Computed values

We ran DFT (r2SCAN) on Al3GaO4 (P1) (+2.4% uniaxial strain along [001], other dimensions held) and found that its lowest optical phonon at the zone centre (negative if imaginary) is 153.4 cm⁻¹, its mean electronic relative permittivity is 3.896 and its long-wavelength refractive index (mean over directions) is 1.974.